Simulation summary

At the r2SCAN+rVV10 level, MgGa₂Te₄ [R3̄m] shows an energy above the hull (EAH) of 27 meV atom⁻¹, a crystal binding energy relative to isolated atoms of 3.10 eV atom⁻¹, a density ρ of 5.21 g cm⁻³ and a ΔH_f (incl. SOC) of -0.539 eV atom⁻¹.
At the r2SCAN+U level, FeSiP₃O₁₁ [R3̄c] shows a calculated bandgap of 3.25 eV.
According to HSE06 hybrid DFT, K₂Cu(SeO₃)₂ [C2/m] has a calculated smallest valence-to-conduction band separation at the same k-point of 4.13 eV.
According to MN15-L, SnS₂ [Fd3̄m] has a m_h* (harmonic average over directions) of 0.928 m_0.
According to r2SCAN+rVV10, amorphous Ge50Ta50 oxide (remark: a learned potential made the glass) has a density ρ of 5.81 g cm⁻³.
At the HSE06 hybrid DFT level, Cdᵢ in Cd₇ZnTe₈ [F4̄3m] (remark: further charges may be stable) shows a (0/+2) CTL above the VBM of 1.33 eV and a (0/+2) CTL below the CBM of 0.27 eV.
According to PET-MAD-S 1.6 (machine-learned potential), MgGeN₂ [R3m] (+1% uniaxial strain along [0001]) has a frequency of the lowest Γ-point optical mode (negative values denote imaginary frequencies) of 170.0 1/cm, a mean κ_lat (T = 300 K) of 51.42 W/mK, a κ_lat ⊥ c at room temperature of 56.84 W/mK, a c-axis lattice thermal conductivity at room temperature of 40.57 W/mK and an average lattice thermal conductivity of the isotopically pure crystal at room temperature of 58.26 W/mK.
At the r2SCAN meta-GGA level, Pu₂H₄Se [R3̄m] shows a calculated smallest valence-to-conduction band separation at the same k-point of 0.83 eV and a calculated band-gap energy (incl. SOC) of 0.29 eV.
At the r2SCAN meta-GGA level, the (102) surface of CuBS2 [I-42d] (ending in S over Cu2B2S2) shows a surface relaxation Δz of the outer S atoms (relative to the slab center, outward positive) of 0.25 Å.
According to r2SCAN meta-GGA, Zn₂OF₂ [Ibam] has a n(Zn 3d) per atom summed over filled states of 9.9, an occupied Zn 3d band centre relative to the VBM of -4.54 eV, a n(O 2p) per atom summed over filled states of 5.4, an occupied O 2p band centre relative to the VBM of -2.64 eV, a n(F 2p) per atom summed over filled states of 5.8 and an occupied F 2p band centre relative to the VBM of -4.39 eV.
According to HSE06 + SOC, n-type conduction in Ba₃Ta₂S₈ [P2/m] has a Seebeck coefficient (1e+18 cm⁻³ doping, 300 K) of -404 μV/K, a Seebeck coefficient (1e+19 cm⁻³ doping, 300 K) of -214 μV/K, a Seebeck coefficient (1e+20 cm⁻³ doping, 300 K) of -74 μV/K and a Seebeck coefficient (1e+21 cm⁻³ doping, 300 K) of -11 μV/K.
At the r2SCAN+rVV10 level, tetragonal SnO₂(100) covered by cubic ZnSe(110) shows a work of separation (WoS) of 0.47 J/m², a closest atomic contact across the interface of 2.03 Å and an interface dipole Δ of -0.47 eV.